Compound	Symmetry	Case	Method	Result
molybdenum trioxide	Cmcm, no. 63	holes	HSE06 + SOC	maximum S²σ/τ at 300 K 17 ×10¹⁰ W/(m K² s); maximum S²σ/τ at 600 K 34 ×10¹⁰ W/(m K² s); maximum S²σ/τ at 900 K 50 ×10¹⁰ W/(m K² s)
TaWNi	Ima2, no. 46	-	PBEsol	heat of formation -0.11 eV/atom
CaLaFeTaO<sub>6</sub>	Pc, no. 7	-	r2SCAN+U	O a-axis RMS displacement at 298 K 0.086 angstrom; RMS atomic displacement (O, b axis, 298 K) 0.088 angstrom; rms vibrational amplitude of oxygen in the c direction at 298 K 0.088 angstrom
Ti<sub>2</sub>Pt<sub>2</sub>Cu<sub>2</sub>InAl	P-4m2, no. 115	Hf on the Ti site (14-fold site), substituted fraction x = 1/8	HSE06	density of states N(E) averaged over approximately E<sub>F</sub> ± 0.4 eV 0.268 states/eV per atom